Hf₂Nb₂Ru (space group I4/mmm) by r²SCAN -> distance to the convex hull 33 meV atom⁻¹, crystal binding energy relative to isolated atoms 6.69 eV atom⁻¹, total DOS at the Fermi energy 0.97 per eV per atom, γ_band 11.45 mJ/(mol K²), ρ 11.73 g/cm³, formation energy per atom including spin-orbit coupling -0.319 eV atom⁻¹
Co₃Ni₂PdPt₂ (space group Pmmm) by PBEsol+DMFT -> coefficient of the T-linear term in the electronic heat capacity 178.88 mJ/(mol K²)
AcGaN (space group R3̄m) by r2SCAN, harmonic, at constant volume -> harmonic heat capacity CV at 298 K (r2SCAN) 66.9 J/(mol K)
FeSc₂Sn₂ (space group C2/m) by r²SCAN -> distance to the convex hull 137 meV atom⁻¹, crystal binding energy relative to isolated atoms 4.27 eV atom⁻¹, total DOS at the Fermi energy 0.49 per eV per atom, γ_band 5.80 mJ/(mol K²), ρ 5.97 g/cm³, formation energy per atom including spin-orbit coupling -0.420 eV atom⁻¹